LiZnTiVN4 (Pc), gap: G0W0, wavelength: 248, period: 100, width: 30, height: 150
functional: Meep, on r2SCAN with the gap of G0W0 from r2SCAN
wire-grid extinction ratio at 248 nm: 47.9 dB
wire-grid transmittance at 248 nm: 42 %

plumbous oxide (Ibam, No. 72)
functional: Meep, on r2SCAN with the gap of HSE06
wire-grid extinction ratio at 248 nm: 44.9 dB
wire-grid transmittance at 248 nm: 41 %

lead cobalt tungstate (C2/m, No. 12)
functional: Meep, on r2SCAN+U with the gap of HSE06
wire-grid extinction ratio at 248 nm: 37.0 dB
wire-grid transmittance at 248 nm: 35 %

Au$_3$HP$_4$Si$_4$ (P3m1, No. 156)
functional: Meep, on r2SCAN
wire-grid extinction ratio at 248 nm: 35.6 dB
wire-grid transmittance at 248 nm: 45 %

LaScSi (I4/mmm, No. 139)
functional: Meep, on r2SCAN
wire-grid extinction ratio at 248 nm: 29.1 dB
wire-grid transmittance at 248 nm: 45 %